rocksalt calcium telluride in Fm-3m
functional: HSEsol
elastic stiffness coefficient c33: 94.3 GPa
elastic stiffness coefficient c44: 20.3 GPa
elastic stiffness coefficient c66: 20.3 GPa

tetragonal Zr5Zn4Al in P4/mmm
functional: HSE06
remark: doubtful: it relaxed to a cell whose proportions differ from the given one's by over 8%
elastic stiffness coefficient c33: 130.1 GPa
elastic stiffness coefficient c44: 79.95 GPa
Poisson's ratio νH in the Hill approximation: 0.323
vL (polycrystal): 5.056 km s⁻¹
polycrystalline transverse sound velocity: 2.583 km s⁻¹
Debye temperature from elastic constants: 324.9 K

hexagonal rhenium tetraboride in P6_3/mmc
functional: r2SCAN+D3
elastic stiffness coefficient c33: 1080 GPa
elastic stiffness coefficient c44: 196 GPa
elastic stiffness coefficient c66: 244 GPa

tetragonal YAg2Si2 in I4/mmm
functional: PBEsol
elastic stiffness coefficient c33: 197.1 GPa
elastic stiffness coefficient c44: 72.58 GPa
Poisson's ratio νH in the Hill approximation: 0.273
vL (polycrystal): 5.386 km s⁻¹
polycrystalline transverse sound velocity: 3.008 km s⁻¹
Debye temperature from elastic constants: 381.4 K

trigonal Cu2Al3 in P-3m1
functional: PBEsol
elastic stiffness coefficient c33: 230.3 GPa
elastic stiffness coefficient c44: 49.77 GPa
Poisson's ratio νH in the Hill approximation: 0.306
vL (polycrystal): 6.122 km s⁻¹
polycrystalline transverse sound velocity: 3.239 km s⁻¹
Debye temperature from elastic constants: 441.8 K

hexagonal ScZr2Zn6 in P6/mmm
functional: PBEsol
elastic stiffness coefficient c33: 135.0 GPa
elastic stiffness coefficient c44: 67.93 GPa
Poisson's ratio νH in the Hill approximation: 0.243
vL (polycrystal): 5.307 km s⁻¹
polycrystalline transverse sound velocity: 3.094 km s⁻¹
Debye temperature from elastic constants: 400.5 K

tetragonal Rb2MgSiTe4 in I-42m
functional: PBEsol
elastic stiffness coefficient c33: 49.31 GPa
elastic stiffness coefficient c44: 8.44 GPa
Poisson's ratio νH in the Hill approximation: 0.274
vL (polycrystal): 2.646 km s⁻¹
polycrystalline transverse sound velocity: 1.477 km s⁻¹
Debye temperature from elastic constants: 151.6 K

tetragonal YTi2Rh3 in P4/mmm
functional: PBEsol
elastic stiffness coefficient c33: 265.3 GPa
elastic stiffness coefficient c44: 46.56 GPa
Poisson's ratio νH in the Hill approximation: 0.355
vL (polycrystal): 5.215 km s⁻¹
polycrystalline transverse sound velocity: 2.472 km s⁻¹
Debye temperature from elastic constants: 328.0 K